Calculated properties

SrTiB2O6 [R-3] by r²SCAN -> hole effective mass in the ab plane 1.9 mₑ, effective hole mass along the crystallographic c axis 4.7 mₑ
olivine CoMgSiO4 by r2SCAN+U -> hole effective mass along the b axis 2.4 mₑ, hole effective mass along a 8.6 mₑ, effective hole mass along the crystallographic c axis 11 mₑ
BaCd2As2S6 [Cmce] by r2SCAN+rVV10 -> effective hole mass along the crystallographic c axis 0.76 mₑ, hole effective mass along a 1.5 mₑ, hole effective mass along the b axis 2.6 mₑ
Bi2Ba6PN [P21/c] by r2SCAN+rVV10 -> hole effective mass mh* normal to the (001) plane 0.69 mₑ, hole effective mass along the b axis 0.94 mₑ, hole effective mass along a 1.1 mₑ
C10H20N2O2 [P-1] by r2SCAN+rVV10 -> hole effective mass at 3° from the b axis 6.2 mₑ
Cr3Ba5O12F [P63] by r2SCAN+U -> hole effective mass in the ab plane 28 mₑ
C7H9ClN4O4S [P-1] by r2SCAN+rVV10 -> hole effective mass at 16° from the b axis 14 mₑ, effective mass of holes at an angle of 19° to [10−1] 16 mₑ, effective mass of holes at an angle of 13° to [101] 44 mₑ
YNaSiS4 [P21] by r²SCAN -> hole effective mass along the b axis 1.2 mₑ, effective mass of holes at an angle of 11° to [10−1] 1.5 mₑ, effective mass of holes in the [101] direction 12 mₑ
MoPbP2O8 [C2/c] by r2SCAN+U -> mh* (15° from a*) 2.6 mₑ
C14H20CoN10O8 [P-1] by r2SCAN+rVV10 -> hole effective mass along a 20 mₑ
Cu3Ca2O4Br2 [I4/mmm] by r²SCAN -> hole effective mass in the ab plane 0.85 mₑ
cesium thallium titanium bromide Cs2TlTiBr6 [P-1] by r2SCAN+U+rVV10 -> effective mass of holes at an angle of 16° to [10−1] 4.6 mₑ, m* of holes at 16° from the a-axis 5.3 mₑ, effective mass of holes at 9° to the ac-plane normal 12 mₑ
strontium cerium technetium nitride SrCeTcN4 [P21/m] by r²SCAN -> hole effective mass along the b axis 6.5 mₑ, m* of holes at 19° from the a-axis 16 mₑ, valence-band hole effective mass at an angle of 19° to the reciprocal axis c* 45 mₑ
PaGeO4F [C2/m] by r²SCAN -> effective mass of holes at an angle of 20° to [101] 1.3 mₑ, effective mass of holes at an angle of 2° to [10−1] 4.4 mₑ, hole effective mass along the b axis 5.8 mₑ
Ca2YW2O12As [I41/a] by r²SCAN -> hole effective mass in the ab plane 5.4 mₑ, effective hole mass along the crystallographic c axis 41 mₑ
Rb2CdI2Cl2 [I4/mmm] by r2SCAN+rVV10 -> hole effective mass in the ab plane 3.2 mₑ, effective hole mass along the crystallographic c axis 2.9 mₑ
cerium bromide CeBr3 [Cmcm] by r2SCAN+rVV10 -> hole effective mass along a 47 mₑ
vanadium oxide V2O5 [P1] by r2SCAN+rVV10 -> effective mass of holes at 9° to the ac-plane normal 2.8 mₑ, effective mass of holes at an angle of 12° to [101] 5.2 mₑ, effective mass of holes at an angle of 13° to [10−1] 8.4 mₑ
potassium silver bromide KAg2Br3 [Pmmn] by r2SCAN+rVV10 -> hole effective mass along a 0.54 mₑ, effective hole mass along the crystallographic c axis 12 mₑ, hole effective mass along the b axis 23 mₑ
In3Ta3O12B2 [P-62m] by r²SCAN -> hole effective mass in the ab plane 2.9 mₑ, effective hole mass along the crystallographic c axis 0.49 mₑ
magnesium zinc niobium oxide Mg30ZnNbO32 [P4/mmm] by r²SCAN -> effective hole mass along the crystallographic c axis 27 mₑ
KBeP3O9 [P212121] by r²SCAN -> effective hole mass along the crystallographic c axis 7.2 mₑ, hole effective mass along the b axis 36 mₑ
lead aluminum titanium oxide PbAl2Ti2O8 [P-3] by r²SCAN -> hole effective mass in the ab plane 8.5 mₑ, effective hole mass along the crystallographic c axis 6.0 mₑ
gold rhodium selenide AuRhSe2 [R-3m] by r²SCAN -> hole effective mass in the ab plane 1.5 mₑ, effective hole mass along the crystallographic c axis 0.57 mₑ